Calculated properties

Crystal; Space group; Functional; Phonon mean-free-path at a normalised accumulated thermal conductivity of 0.5 at 300 K (Peierls–Boltzmann equation, HSE06) [nm]; Proportion of heat-carrying phonon scattering due to 4-phonon interactions at 300 K (Peierls-Boltzmann equation, HSE06 hybrid functional) [%]
GaY3Te2; No. 71; hybrid DFT (HSE06); 29.5; 11.2